Simulation summary

Au1 Ga4 Ge3 Sr2 (P-4m2), silver on the gold site (Ag_Au), 1/4 substitution by PBEsol → substitution energy E_sub 0.67 eV
Zr3Zn4Se (I4/mcm), P substituting for Se, 1 in 4 by r2SCAN → substitution energy E_sub -0.40 eV
C6 Co1 N6 Y1 (P6_3/mmc) by r2SCAN → second-order elastic constant C11 61.4 GPa, second-order elastic constant C12 47.2 GPa, second-order elastic constant C13 54.9 GPa, second-order elastic constant C33 78.5 GPa, second-order elastic constant C44 40.8 GPa
Cu3 Mg2 O6 Sb1 (R-3c), negative charge carriers (e⁻) by HSE06 + spin-orbit coupling → thermoelectric power at 300 K and a carrier density of 1e+18 cm⁻³ -431 uV/K, thermoelectric power at 300 K and a carrier density of 1e+19 cm⁻³ -238 uV/K, thermoelectric power at 300 K and a carrier density of 1e+20 cm⁻³ -84 uV/K
Au1 Bi2 Pd9 (P4/mmm) by r2SCAN → atomic volume 16.6 Å3/atom
F3 Mo1 O1 (Cm) by r2SCAN+U+rVV10 → atomic volume 12.4 Å3/atom
MgInSnAs (P4mm) by HSE06 → calculated E_gap 0.00 eV
Na6AsPS8 (Pm), +2% uniaxial strain along [001] by PBE0 → calculated E_gap 4.14 eV
Ni on amorphous HfO2 by r2SCAN with HSE06 band edges (remark: a learned potential made the glass; doubtful) → p-SBH 3.657 eV
Bi2 Sb1 Te1 (R-3m) by PBEsol + spin-orbit coupling → temperature coefficient of resistivity at 300 K 0.34 % per K, 77 K resistivity 4.8 μΩ·cm, 300 K resistivity of a 8 nm line along the most conductive of the three axes 37 μΩ·cm, current-weighted carrier mean free path ℓ (300 K) 5.7 nm, transport relaxation time τtr (Drude model, 300 K) 4.8 fs, κe (Wiedemann–Franz, 300 K) 34 W/m-K
Hg3 Se1 Te2(011) slab (Imm2), Hg termination above Te and, on the other side, Te termination above Hg by r2SCAN+rVV10 → surface energy γ̄ (mean of top and bottom surfaces) 0.48 J/m2, half the trace of the mean surface stress tensor (tensile positive) -0.1 N/m
RhNi4 (I4/mmm) by HSE12s → calculated E_gap 0.00 eV
Gd2GeWO8 (I-4) by r2SCAN → effective mass of conduction electrons within the a–b plane 1.9 m₀
Ba2 Ge1 Sb2 (C2/m) by r2SCAN+rVV10 → mean energy of the filled antimony 5s states measured from the Fermi level -8.72 eV, Sb 5p orbital occupancy per atom 4.2, mean energy of the filled antimony 5p states measured from the Fermi level -1.88 eV
Bi1 Ca1 Ga2 (P4/mmm) by r2SCAN → DOS at EF 0.42 per eV per atom
chalcopyrite CuAlS2 (I-42d), Gd on Cu's site by HSE06 (remark: 4f levels left out) → (+1/+2) level relative to the valence band maximum 1.81 eV, (+1/+2) level's depth below the conduction band minimum 1.35 eV, (0/+1) level relative to the valence band maximum 1.88 eV, (0/+1) level's depth below the conduction band minimum 1.28 eV, (-1/0) level relative to the valence band maximum 2.82 eV, (-1/0) level's depth below the conduction band minimum 0.33 eV